DFT results

formula, space group, method, remark, result
B2 Ba1 Mg1 S6 Sr1, Cm, DFT (PBEsol), -, cell volume V 465.4 Å³; number of atoms in the cell 22; volume per atom 21.16 Å³
F2 Hg1, Pnma, r2SCAN meta-GGA, -, cell volume 155.5 Å³; number of atoms in the cell 12
c-BP, -, "PBEsol, at 300 K with vibrations, on the crystal relaxed again in that", -, cell volume V 93.28 Å³; number of atoms in the cell 8; volume per atom 11.66 Å³
Sn2AlTaO6, P4/mmm, PET-OMat-S (machine-learned potential), -, conventional cell volume 123.3 Å³; number of atoms in the cell 10
Br2 Hg3 Se2, C2/m, BLYP, it relaxed far from the starting structure, cell volume 2043 Å³; number of formula units Z 8
Al2 Ir1 Sr1, R3m, r2SCAN meta-GGA, -, "unit cell volume (hexagonal axes, Z = 3) 278.9 Å³; volume per atom 23.24 Å³"
Cs2BaNb4Se12, Cm, r²SCAN+rVV10, -, volume of the unit cell 1130 Å³; number of atoms in the cell 38
N2 Na1 Ni1 O6, R-3, r²SCAN+U, -, "conventional cell volume (hexagonal axes, 30 atoms) 315.9 Å³; volume per atom 10.53 Å³"
MgZn3O4, P-4m2, DFT (PBEsol), -, volume of the unit cell 94.34 Å³; number of formula units Z 1
Ca4MgPt3, I4/mcm, r2SCAN meta-GGA, -, unit cell volume (Z = 4) 719.0 Å³
Mn2 Sb2 Sr1, P-3m1, DFT (PBEsol), not the ground state, cell volume 122.9 Å³; number of formula units Z 1
B1 Co2, I4/mcm, r2SCAN meta-GGA, -, unit cell volume (Z = 4) 103.2 Å³
In2SiTe, I-42d, r2SCAN meta-GGA, -, cell volume (Z = 4) 510.7 Å³
C1 N2 Pd1, P63/mmc, r2SCAN meta-GGA, -, unit cell volume (Z = 2) 89.85 Å³
Ba1 N3 Sn1, Pm-3m, PET-MAD-S 1.6 (machine-learned potential), -, unit cell volume 76.24 Å³; number of formula units Z 1
Al1 Mn1 V2, P42/mmc, r2SCAN meta-GGA, -, unit cell volume 101.1 Å³; number of atoms in the cell 8; volume per atom 12.63 Å³
Co1 Li1 Si1 Zr1, P4/nmm, DFT (PBEsol), -, unit-cell volume (Z = 2) 106.5 Å³; volume per atom 13.31 Å³
Ti3In, I4/mmm, DFT (PBEsol), -, unit cell volume 139.7 Å³; number of formula units Z 2
TaNb3Au2, Amm2, HISS, -, volume of the conventional unit cell 209.2 Å³; number of formula units Z 2
Nb2 O7 Si1, P-1, r2SCAN meta-GGA, -, cell volume (Z = 4) 512.8 Å³
H2 Te1 Ti1, R-3m, rVV10, -, unit cell volume (hexagonal axes) 319.8 Å³; number of atoms in the cell 24
TbRu2B2, I4/mmm, DFT (PBEsol), -, unit cell volume 138.6 Å³; number of formula units Z 2
LiTlHgTe2, I-4m2, r²SCAN+rVV10, -, conventional cell volume 293.6 Å³; number of atoms in the cell 10
ordered CsGeBr0.5Cl2.5, Cm, DFT (PBEsol), -, unit-cell volume 605.0 Å³; number of atoms in the cell 20
Al2 C1 Cr5 N2, R-3m, DFT (PBEsol), not the ground state, "volume of the unit cell (hexagonal axes, Z = 3) 309.1 Å³"
Co3 Ni1 Si8, Cmmm, GFN1-xTB (tight binding), -, unit cell volume 333.3 Å³; number of formula units Z 2
F6 Fe1 Na1, R-3, r²SCAN+U, -, unit cell volume (hexagonal axes) 314.6 Å³; number of formula units Z 3
Mg2 O8 Ti3, C2/m, r2SCAN meta-GGA, -, unit cell volume 286.0 Å³; number of formula units Z 2
CsRbH2S2, Pm, r2SCAN meta-GGA, -, conventional cell volume (6 atoms) 174.4 Å³
Ba1 Bi1 Sb1 Zn1, I4/mmm, DFT (PBEsol), -, conventional cell volume (Z = 4) 477.3 Å³
Al1 In1 O3, R3c, SevenNet-l3i5 (machine-learned potential), -, volume of the conventional unit cell (hexagonal axes) 316.8 Å³; number of atoms in the cell 30; volume per atom 10.56 Å³
La2AsTe, R3m, DFT (PBEsol), -, "unit cell volume (hexagonal axes, 12 atoms) 369.3 Å³"